Task: estimate the an optimally tuned hybrid (PBE-based, with a spin-orbit correction) result for ZnYRbTe3 (Cmcm).
Answer: theoretical excess of the least direct gap over the band gap, by the optimally tuned hybrid 0.00 eV

Q: What does an optimally tuned hybrid (PBE-based, with a spin-orbit correction) give for In7Te10 (R32)?
A: The theoretical excess of the least direct gap over the band gap, by the optimally tuned hybrid is 0.00 eV.

Q: What does an optimally tuned hybrid (PBE-based, with a spin-orbit correction) give for Tl2SnSb2Se6 (P-3)?
A: The theoretical excess of the least direct gap over the band gap, by the optimally tuned hybrid is 0.24 eV.